P-3m1 Hf2N2S(0001) on P-3m1 CaZn2P2(0001)
functional: r²SCAN+rVV10
work of separation (WoS): 0.597 J m-2
closest atomic contact across the interface: 2.39 Å
dipole potential step across the interface: 0.343 eV

YNbO₄(010) with a Bi₃Se₄(0001) overlayer
functional: r²SCAN+rVV10
remark: this method failed a lab check: work of separation
work of separation (WoS): 0.317 J m-2

K₃Bi(0001) with a RbSmO₂(0001) overlayer
functional: r²SCAN+rVV10
work of separation (WoS): 0.717 J m-2
closest atomic contact across the interface: 2.63 Å
dipole potential step across the interface: -3.00 eV

GaAs(100) with a LiCoO₂(101̄4) overlayer
functional: r²SCAN+rVV10
work of separation (WoS): 1.09 J m-2
closest atomic contact across the interface: 1.93 Å
dipole potential step across the interface: -0.646 eV

Fm-3m Rb2Te(110) on F-43m BAs(110)
functional: r²SCAN+rVV10
work of separation (WoS): 0.585 J m-2
closest atomic contact across the interface: 2.41 Å
dipole potential step across the interface: -2.38 eV

Mo₃Ge(100) with a Ni₂Si(001) overlayer
functional: r²SCAN+rVV10
work of separation (WoS): 4.49 J m-2
closest atomic contact across the interface: 2.29 Å
work function difference (Ni₂Si minus Mo₃Ge): 0.658 eV

AlTaO₄(010) with a hexagonal Co(0001) overlayer
functional: r²SCAN+rVV10
remark: this method failed a lab check: work of separation
work of separation (WoS): 1.37 J m-2

P-43m Cu3TaS4(110) on I-42d CuGaS2(110)
functional: r²SCAN+rVV10
work of separation (WoS): 0.809 J m-2
closest atomic contact across the interface: 2.18 Å
dipole potential step across the interface: -0.341 eV

cubic HfO₂(110) with a FeGa₃(101) overlayer
functional: r²SCAN+rVV10
work of separation (WoS): 1.46 J m-2
closest atomic contact across the interface: 1.86 Å
dipole potential step across the interface: 1.43 eV

CaAg(001) with a TiTe₂(0001) overlayer
functional: r²SCAN+rVV10
work of separation (WoS): 1.22 J m-2
closest atomic contact across the interface: 2.78 Å
work function difference (TiTe₂ minus CaAg): 1.84 eV

P63/mcm Hf5Ge3(10-10) on Fm-3m ThN(100)
functional: r²SCAN+rVV10
work of separation (WoS): 2.48 J m-2
closest atomic contact across the interface: 2.18 Å
work function difference (Hf₅Ge₃ minus ThN): 1.40 eV

CaCN₂(011̄2) with a K₃OI(110) overlayer
functional: r²SCAN+rVV10
work of separation (WoS): 0.25 J m-2
closest atomic contact across the interface: 3.07 Å
dipole potential step across the interface: -0.63 eV

YCrO₃(100) with a VIr₃(110) overlayer
functional: r²SCAN+rVV10
remark: this method failed a lab check: work of separation
work of separation (WoS): 2.98 J m-2

Ba(110) on a TaN-terminated Ta₂N(101̄1) substrate
functional: r²SCAN+rVV10
interfacial cleavage energy: 1.71 J m-2
work of adhesion (capped at twice the metal surface energy): 0.80 J m-2
contact angle θ: 0 °
interface distance d_int: 2.01 Å

P63/mmc TaS2(0001) on Immm V3B4(001)
functional: r²SCAN+rVV10
work of separation (WoS): 2.94 J m-2
closest atomic contact across the interface: 2.29 Å
work function difference (TaS₂ minus V₃B₄): 2.14 eV

ThGe(100) with a LaPd₃(111) overlayer, lattice match 2
functional: r²SCAN+rVV10
work of separation (WoS): 2.16 J m-2
closest atomic contact across the interface: 2.60 Å
work function difference (LaPd₃ minus ThGe): -0.198 eV

Ba₂ZrO₄(001) with a HfSi(110) overlayer
functional: r²SCAN+rVV10
remark: this method failed a lab check: work of separation
work of separation (WoS): 1.29 J m-2

Cmcm BaPd(010) on P4/mmm NbIr(101)
functional: r²SCAN+rVV10
work of separation (WoS): 1.95 J m-2
closest atomic contact across the interface: 2.75 Å
work function difference (BaPd minus NbIr): -2.26 eV

Ba₂Bi₂O₅(101̄) with a Na₃As(0001) overlayer
functional: r²SCAN+rVV10
work of separation (WoS): 0.72 J m-2
closest atomic contact across the interface: 2.22 Å
dipole potential step across the interface: 0.47 eV

MgTiO₃(0001) with a Pt(111) overlayer
functional: r²SCAN+rVV10
remark: this method failed a lab check: work of separation
work of separation (WoS): 1.23 J m-2

Tl₂PtCl₆(111) with a BaF₂(111) overlayer
functional: r²SCAN+rVV10
work of separation (WoS): 0.307 J m-2
closest atomic contact across the interface: 2.63 Å
dipole potential step across the interface: -0.391 eV

rhombohedral Al₂O₃(011̄2) with a Fe₃C(010) overlayer
functional: r²SCAN+rVV10
remark: this method failed a lab check: work of separation
work of separation (WoS): 2.12 J m-2

Ge(111) with a PtTe(0001) overlayer, lattice match 2
functional: r²SCAN+rVV10
remark: this method failed a lab check: work of separation
work of separation (WoS): 0.991 J m-2

K(110) on a B-terminated TaB₂(0001) substrate
functional: r²SCAN+rVV10
interfacial cleavage energy: 1.61 J m-2
work of adhesion (capped at twice the metal surface energy): 0.26 J m-2
contact angle θ: 0 °
interface distance d_int: 2.49 Å

NaAlF₄(010) with a Sr₂SnS₄(100) overlayer
functional: r²SCAN+rVV10
work of separation (WoS): 0.475 J m-2
closest atomic contact across the interface: 2.46 Å
dipole potential step across the interface: 0.266 eV

F-43m ScNiBi(110) on Fm-3m Mg2Si(110)
functional: r²SCAN+rVV10
work of separation (WoS): 1.91 J m-2
closest atomic contact across the interface: 2.41 Å
dipole potential step across the interface: 0.34 eV

Ba₃V₂O₈(011̄2) with a Mo(100) overlayer
functional: r²SCAN+rVV10
remark: this method failed a lab check: work of separation
work of separation (WoS): 1.31 J m-2

P4/nbm BaAl2Te4(100) on I-42d CuGaSe2(103)
functional: r²SCAN+rVV10
work of separation (WoS): 0.436 J m-2
closest atomic contact across the interface: 2.58 Å
dipole potential step across the interface: -0.772 eV

ZrSi(111) with a ZrN(100) overlayer
functional: r²SCAN+rVV10
work of separation (WoS): 2.14 J m-2
closest atomic contact across the interface: 2.41 Å
work function difference (ZrN minus ZrSi): -2.04 eV

AlN(0001)B with a TiSb₂(112) overlayer, lattice match 4
functional: r²SCAN+rVV10
remark: this method failed a lab check: work of separation
work of separation (WoS): 1.99 J m-2

SrSi₆N₈(010) with a tetragonal MoO₂(100) overlayer
functional: r²SCAN+rVV10
remark: this method failed a lab check: work of separation
work of separation (WoS): 3.06 J m-2

CoAl₂O₄(100) with a ScPt₃(100) overlayer
functional: r²SCAN+rVV10
remark: this method failed a lab check: work of separation
work of separation (WoS): 2.86 J m-2